Li2MgSi2O6 (R-3) / PET-OMAD-S (machine-learned potential) / unit cell volume (hexagonal axes, Z = 3): 327.0 Å³
Pb6HgZnTe8 (P2/m) / DFT-PBE / unit cell volume: 557.2 Å³ / number of formula units Z: 1 / volume per atom: 34.83 Å³
LiCuO2 (C2/m) / DFT (r2SCAN) / unit cell volume (8 atoms): 74.32 Å³ / volume per atom: 9.290 Å³
HgGeBi2 (I-42d) / DFT (r2SCAN) / unit cell volume (Z = 4): 561.5 Å³